According to DFT-LDA, intermetallic AuCu2In [P-3m1] has a volume of the conventional unit cell of 60.75 Å³ and a number of atoms in the cell of 4.
At the r²SCAN+D4 level, SbI3 [P21/c] shows a volume of the unit cell of 680.5 Å³ and a number of atoms in the cell of 16.
According to r²SCAN, Hf3BN2 [Immm] has a unit cell volume (12 atoms) of 147.8 Å³ and a volume per atom of 12.32 Å³.
At the PET-OMAD-S (machine-learned potential) level, zinc-blende HgSe [F-43m] shows a cell volume (8 atoms) of 230.7 Å³.
At the r²SCAN level, intermetallic Zr5AgSn3 [P63/mcm] shows a unit-cell volume of 391.5 Å³, a number of formula units Z of 2 and a volume per atom of 21.75 Å³.
According to vdW-DF3-opt2, intermetallic Cu5Zn2Al [I4/mmm] has a cell volume V of 196.7 Å³ and a number of formula units Z of 2.
At the optPBE-vdW level, intermetallic MoWPt6Cu4 [I4/mmm] shows a cell volume of 350.7 Å³, a number of formula units Z of 2 and a volume per atom of 14.61 Å³.
According to GGA-PBEsol, MgZnHgTe3 [Imm2] has a unit-cell volume (12 atoms) of 381.4 Å³.
At the optB86b-vdW level, Sc2AlSi2 (scandium aluminum silicide) [Immm] shows a conventional cell volume (Z = 2) of 174.3 Å³.
At the r²SCAN+rVV10 level, C18H10S2 [P21/c] shows a volume of the conventional unit cell (60 atoms) of 603.0 Å³.
At the TM level, intermetallic Mn2Fe7 [P-31m] (remark: not the ground state; doubtful: the cells may be in different spin or electronic states, so their differences needn't come from the stated change) shows a cell volume V of 90.62 Å³ and a number of formula units Z of 1.
At the r²SCAN level, La2AlPtGe2 (lanthanum aluminum platinum germanide) [Pc] shows a volume of the conventional unit cell (Z = 2) of 281.6 Å³.